Formula; Symmetry; Theory; Share of the lattice thermal conductivity that is tunnelling between modes in r2SCAN with dispersion forces at 300 K [%]; Ratio of the best direction's lattice thermal conductivity to the worst's at 300 K by the Boltzmann equation in r2SCAN; Lattice thermal conductivity in its worst direction at 300 K by the Boltzmann equation in r2SCAN [W/(m K)]; Mean width of the phonons, as a share of their frequency, in r2SCAN with dispersion forces at 300 K [%]; Mean lattice thermal conductivity at 300 K by the Boltzmann equation in r2SCAN [W/(m K)]
Ba2TeI2; P-3m1; Boltzmann equation in r2SCAN+rVV10; 6.05; 1.65; 0.67; 2.7; 0.96